Calculated properties

## Se₄O₇ in P2₁
r2SCAN meta-GGA results
calculated direct band gap: 2.24 eV

## Na₃Rh₃GeO₈ in R3̄m
r²SCAN + SOC results
band gap Eg including spin-orbit coupling (r2SCAN): 1.68 eV

## TaRh₅In₄ in P4/mmm
r2SCAN meta-GGA results
tantalum electric field gradient (Vzz): 7.98 ×10²¹ V/m²
Ta quadrupolar asymmetry parameter ηQ: 0.00
magnitude of CQ(Ta): 611 MHz
highest Ta NQR frequency: 131 MHz

## PuSi₂ (plutonium disilicide) in P6/mmm
DFT-LDA results
remark: not the ground state
enthalpy of formation: -0.56 eV per atom

## C₁₇H₁₄O₅S in P1̄
r²SCAN+rVV10 results
average QTAIM charge of C: 0.12 e
average QTAIM charge of H: 0.08 e
average QTAIM charge of O: -1.27 e
average QTAIM charge of S: 3.19 e

## Mg(BF4)F in C2/c, holes
HSE06 + SOC results
remark: The holes are so heavy that they may hop rather than move in bands, which the calculation assumes
thermoelectric power (TEP) at 900 K with doping of 1e+18 per cubic centimetre: 915 μV/K
thermoelectric power (TEP) at 900 K with doping of 1e+19 per cubic centimetre: 717 μV/K
thermoelectric power (TEP) at 900 K with doping of 1e+20 per cubic centimetre: 518 μV/K
thermoelectric power (TEP) at 900 K with doping of 1e+21 per cubic centimetre: 319 μV/K

## SiC (silicon carbide) in P3m1, nitrogen incorporated on the carbon sublattice, site 1a: 0 0 0.55
r²SCAN with HSE06 band edges results
(+/0) CTL below the CBM: 0.05 eV
experiment: SiC (4H, P63mc): defect level below the conduction band = 50 meV (for N, donor)

## Ta₄Hf₅ in P3̄m1
r2SCAN meta-GGA results
frequency of the lowest Γ-point optical mode (negative values denote imaginary frequencies): 20.36 1/cm